DFT results

Cu$_{3}$Y$_{4}$O$_{4}$S$_{4}$ (#121) / r²SCAN / reflectance at 450 nm 19 % / reflectance at 550 nm 15 % / reflectance at 633 nm 19 % / reflectance at 650 nm 19 %